LDA predicts that MgSc2Al (Fm-3m) (remark: without LO-TO splitting) has a highest zone-center phonon of 290 cm-1.
r2SCAN gives Mn6C2N (P-31m) a resistivity times mean free path along worst axis of 16.3 ×10⁻¹⁶ Ω m² and a spin polarisation of current of 21 %.
r2SCAN0 gives Mg3(BO3)2 (magnesium orthoborate) (Pnnm) a theoretical band gap of 8.67 eV.
HSE06 predicts that a tellurium-on-tantalum antisite defect (Te_{Ta}) in Ta6O19Te2 (P63/m) has a transition level above valence band (+1/-1) of 2.51 eV and a transition level below conduction band (+1/-1) of 1.82 eV.
r2SCAN gives InRhTm (P-62m) a percent change of axes for 1 percent of volume (a) of 0.17 and a percent change of axes for 1 percent of volume (c) of 0.67.
PBEsol gives MgPb2S2Se (I4/mmm) (remark: doubtful) a mean electronic relative permittivity of 12.77 and a long-wavelength refractive index (mean over directions) of 3.573.
HSE06 predicts that Li4HF3 (Pm-3m) has a volume of 8.1 Å³/atom.
r2SCAN predicts that Hf2Mn2Si2C (C2/m) has a largest spin moment within a sphere of 1.62 μB.
HSE06 gives the (110) surface of Ba2LuSbO6 (Fm-3m) (ending in 2 O over Ba2LuSbO2, from the bulk band edges) a surface electron affinity of 1.50 eV.
r2SCAN gives Ir2TiHfY (F222) a density of states within about 0.4 eV of the Fermi level of 0.812 states/eV per atom, a highest zone-centre vibration of the computed cell of 284.6 cm⁻¹ and an energy of mixing from YTi2Ir2 and YHf2Ir2 in the I4/mmm structure of 22.09 meV/atom.
HSE06 gives β-sodium disulfide a theoretical least direct gap of 2.35 eV.
r2SCAN+rVV10 predicts that C2/c CaAl4O7(100) on R-3c LaAlO3(10-11) has a work of separation of 1.99 J/m², a shortest distance across of 1.86 Å and an interface dipole of 0.55 eV.